| Compound | Space group | Case | Theory | Remark | Total-energy difference E − E(ordered C2/m) [meV/atom] |
|---|---|---|---|---|---|
| WSeTe | P1̄, #2 | P1̄ ordering | rev-vdW-DF2 | doubtful: two programs disagree under rev-vdW-DF2 | 45.31 |